Calculated properties

Task: estimate the r2SCAN+rVV10 result for Bi2MgCaBa [Cmc21].
Answer: vibrational entropy at 50 K 42.5 J/(mol K), vibrational entropy at 100 K 99.0 J/(mol K), vibrational entropy at 200 K 173.5 J/(mol K), vibrational entropy at 298 K 221.0 J/(mol K), vibrational entropy at 600 K 306.5 J/(mol K) and vibrational entropy at 1000 K 370.0 J/(mol K)

Task: estimate the r2SCAN result for La5Ag2Bi [I4/mcm].
Answer: E above hull 38 meV per atom, cohesive energy 3.90 eV atom⁻¹, density of states at the Fermi energy 1.00 per eV per atom, bare electronic specific heat coefficient γ 18.80 mJ/(mol K²), ρ 7.28 g/cm^3 and formation energy per atom including spin-orbit coupling -0.434 eV atom⁻¹

Q: What does r2SCAN give for Pd4MgLi2Si [R-3m]?
A: The E above hull is 3 meV per atom, the cohesive energy is 3.90 eV atom⁻¹, the density of states at the Fermi energy is 0.45 per eV per atom, the bare electronic specific heat coefficient γ is 8.48 mJ/(mol K²) and the ρ is 7.52 g/cm^3.

Task: estimate the r2SCAN result for Na4Ga3Ge3O12Br [P-43n].
Answer: vibrational entropy at 50 K 51 J/(mol K), vibrational entropy at 100 K 159 J/(mol K), vibrational entropy at 200 K 359 J/(mol K), vibrational entropy at 298 K 520 J/(mol K), vibrational entropy at 600 K 860 J/(mol K) and vibrational entropy at 1000 K 1138 J/(mol K)

Task: estimate the r2SCAN result for La3IrIn3Ge2 [P-62m].
Answer: E above hull 0.0 meV per atom, cohesive energy 4.60 eV atom⁻¹, density of states at the Fermi energy 0.26 per eV per atom, bare electronic specific heat coefficient γ 5.40 mJ/(mol K²), ρ 8.24 g/cm^3 and formation energy per atom including spin-orbit coupling -0.842 eV atom⁻¹

Task: estimate the r2SCAN+rVV10 result for a-Ti0.48Ta0.25Ge0.2Nb0.07O2.16 (remark: a learned potential made the glass).
Answer: vibrational entropy S_vib at room temperature 2.21 k_B per atom and zero-point energy 75.0 meV per atom

Q: What does r2SCAN give for AlCu3Y2 [Fmmm]?
A: The E above hull is 75 meV per atom, the cohesive energy is 4.21 eV atom⁻¹, the density of states at the Fermi energy is 0.68 per eV per atom, the bare electronic specific heat coefficient γ is 9.54 mJ/(mol K²) and the ρ is 5.70 g/cm^3.

Task: estimate the r2SCAN+rVV10 result for LaGeBi [Cmcm].
Answer: E above hull 26 meV per atom, cohesive energy 4.46 eV atom⁻¹, density of states at the Fermi energy 0.29 per eV per atom, bare electronic specific heat coefficient γ 2.01 mJ/(mol K²), ρ 8.22 g/cm^3 and formation energy per atom including spin-orbit coupling -0.839 eV atom⁻¹

Q: What does r2SCAN, harmonic, at constant volume give for Be4MoC3 [P63/mmc] (element: Mo)?
A: The harmonic heat capacity C_V at 298 K (r2SCAN) is 108.0 J/(mol K).

Q: What does PBEsol, harmonic give for Al12V3Ta [P42/mnm]?
A: The upper bound over lower bound of the lowest phononic bandgap from DFT-PBEsol (taken as 1 without a gap) is 1, the PBEsol zero-point energy is 50.0 meV per atom and the S_vib (298 K, PBEsol) is 346 J/(mol K).

Q: What does r2SCAN+rVV10 give for PuIn3Cs4Br12 [Im-3m]?
A: The E above hull is 51 meV per atom, the cohesive energy is 3.18 eV atom⁻¹, the density of states at the Fermi energy is 0.10 per eV per atom, the bare electronic specific heat coefficient γ is 4.8 mJ/(mol K²), the ρ is 4.55 g/cm^3 and the formation energy per atom including spin-orbit coupling is -1.548 eV atom⁻¹.

Task: estimate the r2SCAN result for Hf3Zr7Ga3Sb3 [P-62m].
Answer: E above hull 64 meV per atom, cohesive energy 5.36 eV atom⁻¹, density of states at the Fermi energy 0.47 per eV per atom, bare electronic specific heat coefficient γ 17.8 mJ/(mol K²), ρ 8.60 g/cm^3 and formation energy per atom including spin-orbit coupling -0.665 eV atom⁻¹

Task: estimate the r2SCAN result for FeNi3Zn2 [P4/mmm].
Answer: E above hull 23 meV per atom, cohesive energy 3.78 eV atom⁻¹, density of states at the Fermi energy 0.54 per eV per atom, bare electronic specific heat coefficient γ 7.68 mJ/(mol K²) and ρ 8.73 g/cm^3

Task: estimate the r2SCAN+U result for Mn2Ba2O5 [Imma].
Answer: constant-volume heat capacity (Cv, 50 K) 41.4 J/(mol K), constant-volume heat capacity (Cv, 100 K) 101.7 J/(mol K), constant-volume heat capacity (Cv, 200 K) 168.3 J/(mol K), constant-volume heat capacity (Cv, 298 K) 194.4 J/(mol K), constant-volume heat capacity (Cv, 600 K) 216.0 J/(mol K) and constant-volume heat capacity (Cv, 1000 K) 221.4 J/(mol K)

Task: estimate the r2SCAN result for BaIrIn4 [Pmma].
Answer: vibrational entropy at 50 K 48.0 J/(mol K), vibrational entropy at 100 K 120.6 J/(mol K), vibrational entropy at 200 K 214.2 J/(mol K), vibrational entropy at 298 K 271.8 J/(mol K), vibrational entropy at 600 K 375.0 J/(mol K) and vibrational entropy at 1000 K 451.2 J/(mol K)

Q: What does r2SCAN, harmonic, at constant volume give for Rb2Pb4O7 [P-1] (element: Rb)?
A: The harmonic heat capacity C_V at 298 K (r2SCAN) is 281 J/(mol K).